First-principles data

tetragonal C4H12Cl2CuN20 in No. 104 by r2SCAN+rVV10 → net magnetisation 1.00 μB per formula unit
Li3Sr3Ni4N4 in Immm by DFT (LDA) → net magnetisation 0.00 μB per formula unit
trigonal HfTiCH2 in No. 156 by DFT (r2SCAN) → net magnetisation 0.00 μB per formula unit
tetragonal NaIrBi in No. 139 by r2SCAN+rVV10 → net magnetisation 0.00 μB per formula unit
monoclinic Fe10O13(OH)4·4H2O in No. 5 by r2SCAN+U → net magnetisation 0.00 μB per formula unit
NaMn2AcO6 in Fm-3m by DFT (r2SCAN) → net magnetisation 0.00 μB per formula unit
rhombohedral BiInTe3 in No. 160 by HSE06+D3 → net magnetisation 0.00 μB per formula unit
Hf3Nb3N in Fd-3m by DFT (r2SCAN) → net magnetisation 0.00 μB per formula unit